## low-temperature orthorhombic ammonia borane (NH3BH3)
r2SCAN+rVV10 results
magnetic moment: 0.00 μB per formula unit

## rhombohedral LaBaO2 in R-3m
r2SCAN results
magnetic moment: 0.00 μB per formula unit

## KSiBO4 in Cm
r2SCAN results
magnetic moment: 0.00 μB per formula unit

## tetragonal CrMn2O6 in P4_2/mnm
r2SCAN results
magnetic moment: 0.00 μB per formula unit

## monoclinic PtRh6Ni in C2/m
r2SCAN results
magnetic moment: 0.00 μB per formula unit

## triclinic Th3Y4O12 in P1
r2SCAN results
magnetic moment: 0.00 μB per formula unit

## cubic In3As5O12 in I-43m
r2SCAN results
magnetic moment: 0.00 μB per formula unit

## Ca2Fe2O5 in Ima2
r2SCAN results
magnetic moment: 0.00 μB per formula unit